Calculated properties

We ran r²SCAN on La2Rh4ZnSn3 [P-4m2] and found that its ρλ product along the least favorable axis is 33.5 ×10⁻¹⁶ Ω m². We ran r²SCAN on YMgIr2Ga2 [#164] and found that its ρλ product along the least favorable axis is 69.8 ×10⁻¹⁶ Ω m². When Zr2B [#63] is calculated with r²SCAN, the ρλ product along the least favorable axis is 28.4 ×10⁻¹⁶ Ω m². We ran r²SCAN on SrAu3Ge2 [#12] and found that its ρλ product along the least favorable axis is 28.0 ×10⁻¹⁶ Ω m². When LaCu2Ga2 [P4/nmm] is calculated with r²SCAN, the ρλ product along the least favorable axis is 17.0 ×10⁻¹⁶ Ω m². When Ni5ZnSe [#123] is calculated with r²SCAN, the ρλ product along the least favorable axis is 38.1 ×10⁻¹⁶ Ω m². When PdPt2AgB [#123] is calculated with r²SCAN, the ρλ product along the least favorable axis is 58.1 ×10⁻¹⁶ Ω m². When LaTc2Si2B [#123] is calculated with r²SCAN, the ρλ product along the least favorable axis is 55.7 ×10⁻¹⁶ Ω m². We ran r²SCAN on Zr5Ge3 [#193] and found that its ρλ product along the least favorable axis is 31.5 ×10⁻¹⁶ Ω m². When Zr2AuGa [#123] is calculated with r²SCAN, the ρλ product along the least favorable axis is 17.2 ×10⁻¹⁶ Ω m² and the spin polarisation of the current is -10 %. When RhPtZn [#8] is calculated with r²SCAN, the ρλ product along the least favorable axis is 13.0 ×10⁻¹⁶ Ω m². We ran r²SCAN on W2AlB2 [#127] and found that its ρλ product along the least favorable axis is 17.9 ×10⁻¹⁶ Ω m².